Simulation summary

With DFT-r2SCAN, we obtain for Hf2Ni [C2/m] an electrons per atom (filled shells, Hf 5d) of 3.1, a band centre from the Fermi level (filled shells, Hf 5d) of -1.94 eV, an electrons per atom (filled shells, Ni 3d) of 8.8 and a band centre from the Fermi level (filled shells, Ni 3d) of -2.50 eV. Calculations on intermetallic Cu3In [Pm-3m] with SG4 yield a formation energy of 0.0 eV per atom. With r²SCAN+rVV10, we obtain for AgGaTe2 [P-4m2] an electrons per atom (filled shells, Ag 4d) of 9.9, a band centre from the valence band top (filled shells, Ag 4d) of -4.20 eV, an electrons per atom (filled shells, Ga 4s) of 1.2, a band centre from the valence band top (filled shells, Ga 4s) of -7.45 eV, an electrons per atom (filled shells, Ga 4p) of 1.8 and an electrons per atom (filled shells, Te 5s) of 1.7. With DFT-r2SCAN, we obtain for a two-dimensional (2D) nanosheet of vanadium(III) chloride (cell parameters taken from TiCl3) an electron affinity of 6.2 eV.